{"compound": "Ru5CoTa6", "space_group": "C2/m, No. 12", "method": "r2SCAN meta-GGA", "magnetic moment per atom [μB per atom]": 0.00}
{"compound": "ZrLa2O5", "space_group": "Pnma, No. 62", "method": "r2SCAN meta-GGA", "magnetic moment per atom [μB per atom]": 0.00}
{"compound": "MgLi2As2", "space_group": "P4/mbm, No. 127", "method": "r²SCAN+rVV10", "magnetic moment per atom [μB per atom]": 0.00}
{"compound": "Ag2MgSiSe4", "space_group": "Pc", "method": "r²SCAN+rVV10", "magnetic moment per atom [μB per atom]": 0.00}
{"compound": "Sn2CuSb3", "space_group": "P3m1, No. 156", "method": "r2SCAN meta-GGA", "magnetic moment per atom [μB per atom]": 0.00}
{"compound": "K3Fe2P3O12", "space_group": "C2/c, No. 15", "method": "r²SCAN+U", "magnetic moment per atom [μB per atom]": 0.00}
{"compound": "MnNi5", "space_group": "P2/m", "method": "r2SCAN meta-GGA", "magnetic moment per atom [μB per atom]": 1.17}
{"compound": "NiPt5Cu4", "space_group": "P4/mmm", "method": "r2SCAN meta-GGA", "magnetic moment per atom [μB per atom]": 0.18}
{"compound": "MoBe2TlF8", "space_group": "R-3, No. 148", "method": "r²SCAN+U", "magnetic moment per atom [μB per atom]": 0.25}
{"compound": "Y2ScAu2", "space_group": "P4/mbm", "method": "r2SCAN meta-GGA", "magnetic moment per atom [μB per atom]": 0.29}
{"compound": "Sn4Ni3La3", "space_group": "I-43d, No. 220", "method": "r2SCAN meta-GGA", "magnetic moment per atom [μB per atom]": 0.00}
{"compound": "Cr2Tm2O7", "space_group": "Cm, No. 8", "method": "r²SCAN+U", "remark": "4f moments left out", "magnetic moment per atom [μB per atom]": 0.00}
{"compound": "MgP3Te", "space_group": "P21, No. 4", "method": "r²SCAN+rVV10", "magnetic moment per atom [μB per atom]": 0.00}
{"compound": "Co2RhSc3", "space_group": "I4/mmm, No. 139", "system": "I4/mmm ordered phase, 67% dissimilar pairs", "method": "r2SCAN meta-GGA", "magnetic moment per atom [μB per atom]": 0.12}
{"compound": "Ga3Pt4MnLa2", "space_group": "P-4m2, No. 115", "method": "r2SCAN meta-GGA", "magnetic moment per atom [μB per atom]": 0.00}
{"compound": "CoNaF3", "space_group": "Cmcm, No. 63", "method": "r²SCAN+U", "magnetic moment per atom [μB per atom]": 0.00}
{"compound": "CuICl2", "space_group": "P-1", "method": "r²SCAN+rVV10", "magnetic moment per atom [μB per atom]": 0.00}
{"compound": "U4Rb3O12", "space_group": "Im-3m, No. 229", "method": "r2SCAN meta-GGA", "remark": "the magnetic order is undecided", "magnetic moment per atom [μB per atom]": 0.00}
{"compound": "EuMnH5", "space_group": "Pnma", "method": "r2SCAN meta-GGA", "magnetic moment per atom [μB per atom]": 0.72}
{"compound": "GdPdTl", "space_group": "P-62m", "method": "HSE06 hybrid DFT", "magnetic moment per atom [μB per atom]": 2.48}
{"compound": "Sr8Ir4CoPt3", "space_group": "R3m", "method": "r2SCAN meta-GGA", "magnetic moment per atom [μB per atom]": 0.14}
{"compound": "Pb6SrBa", "space_group": "R3m, No. 160", "method": "r2SCAN meta-GGA", "magnetic moment per atom [μB per atom]": 0.00}
{"compound": "L12 GaFe3", "method": "vdW-DF2", "magnetic moment per atom [μB per atom]": 1.73}
{"compound": "V3MoFe2", "space_group": "Cmmm", "method": "r2SCAN meta-GGA", "magnetic moment per atom [μB per atom]": 0.23}
{"compound": "Mn2Ag14Te9", "space_group": "P-1, No. 2", "method": "r²SCAN+rVV10", "magnetic moment per atom [μB per atom]": 0.00}
{"compound": "AgSi15B8P8", "space_group": "C2, No. 5", "method": "r2SCAN meta-GGA", "magnetic moment per atom [μB per atom]": 0.00}
{"compound": "Au9Pd3La", "space_group": "C2/m, No. 12", "method": "r2SCAN meta-GGA", "magnetic moment per atom [μB per atom]": 0.00}
{"compound": "Gd2CN2O2", "space_group": "P-3m1, No. 164", "method": "PBEsol+SOC", "magnetic moment per atom [μB per atom]": 1.99}
{"compound": "SnTi2LaC", "space_group": "P4/mmm, No. 123", "method": "r2SCAN meta-GGA", "magnetic moment per atom [μB per atom]": 0.52}
{"compound": "A15 Nb3Te", "method": "r2SCAN meta-GGA", "magnetic moment per atom [μB per atom]": 0.00}
{"compound": "Ga4NiCo2Y", "space_group": "R-3m, No. 166", "method": "r2SCAN meta-GGA", "magnetic moment per atom [μB per atom]": 0.00}
{"compound": "MnNa2RbI6", "space_group": "P1, No. 1", "method": "r²SCAN+U+rVV10", "magnetic moment per atom [μB per atom]": 0.40}